Calculated properties

As measured, MgTiO3 (geikielite (hexagonal), R-3) has a refractive index of 2.19 (mean index). When lithium niobate-type magnesium titanate is calculated with r2SCAN shifted to the HSE06 gap, the n(0) is 2.09, the high-frequency dielectric constant is 4.36, the n at 589 nm is 2.14, the long-wavelength birefringence is 0.121, the birefringence value (Δn) at λ = 589 nm is 0.133 and the Abbe number is 27.